First-principles data

formula; symmetry; theory; energy relative to the composition-weighted average of K4AuCl3 and Cs4AuCl3 in their Pm-3m forms [meV atom⁻¹]
Au1 Cl3 Cs2 K2; P4/mmm, tetragonal; r2SCAN+SOC; 35.45